Simulation summary

With rigid-ion Morse (force field), we obtain for Sr2ZrSnO6 (strontium zirconium tin oxide) (Fm-3m) a volume of the unit cell (40 atoms) of 556.5 Å³.
Calculations on TiSnPt2S7Te (Cm) with DFT-r2SCAN yield a volume of the unit cell (24 atoms) of 527.3 Å³.
With r2SCAN+rVV10, we obtain for Sr4Bi3Te (Im-3m) a volume of the unit cell (Z = 2) of 549.6 Å³.
Calculations on La2MgMnO6 (lanthanum magnesium manganese oxide) (R-3) with r2SCAN+U yield a volume of the unit cell (hexagonal axes) of 350.1 Å³, a number of atoms in the cell of 30 and a volume per atom of 11.67 Å³.
With MACE-MPA-0 (machine-learned potential), we obtain for Fe3Co2Ni (P-3m1) a volume of the unit cell (Z = 1) of 70.14 Å³.
Calculations on ScPb2NbO6 (scandium lead niobium oxide) (Amm2) with DFT-PBEsol yield a volume of the unit cell (20 atoms) of 274.1 Å³.
Calculations on Cd2HgS2Te (P3m1) with PET-OMAD-S (machine-learned potential) yield a volume of the unit cell of 167.0 Å³, a number of formula units Z of 1 and a volume per atom of 27.83 Å³.
Calculations on IrTe2 (P-3m1) with r2SCAN+D4 yield a volume of the unit cell (Z = 1) of 73.23 Å³.
With DFT-HSE06, we obtain for β-Ga2O3 (C2/m) a volume of the unit cell (Z = 4) of 210.6 Å³ and a volume per atom of 10.53 Å³.
Calculations on TiMn2Co4Sb3 (titanium manganese cobalt antimonide) (I-4m2) with DFT-r2SCAN yield a volume of the unit cell (20 atoms) of 306.0 Å³ and a volume per atom of 15.30 Å³.
Calculations on tetragonal perovskite KNbO3 with DFT-r2SCAN yield a volume of the unit cell (5 atoms) of 64.88 Å³.
With DFT-PBE, we obtain for F3 Ge1 Li1 (P63mc) a volume of the unit cell of 142.3 Å³ and a number of atoms in the cell of 10.